First-principles data

GGA-PBEsol run on (11-20)-oriented KIrS2 surface (R-3m, rhombohedral), 3.7 Å film finished: surface energy = 0.7 J/m²
PET-OMAD-S (machine-learned potential) run on LaPt2Ge (Pnma), (100) surface, 7.6 Å film finished: surface energy = 1.2 J/m²
r2SCAN+rVV10 run on (001)-oriented RbGaC9Te2 surface (C2/m, monoclinic) finished: surface energy = 0.1 J/m²
r²SCAN run on (001)-oriented orthorhombic Ca3AsN surface finished: surface energy = 0.9 J/m²
r²SCAN run on (101)-oriented Y5Rh4 surface (Pnma, orthorhombic) finished: surface energy = 1.2 J/m²
r²SCAN run on (110)-oriented CuAu-type InGaAs2 surface finished: surface energy = 0.8 J/m²
r2SCAN+rVV10 run on (012)-oriented TlGaI4 surface (P2_1/c, monoclinic) finished: surface energy = 0.1 J/m²
r²SCAN run on (001)-oriented Pd5GaAs surface (P4/mmm, tetragonal), terminated by a half-occupied layer of As, with 2 Pd beneath finished: surface energy = 1.5 J/m²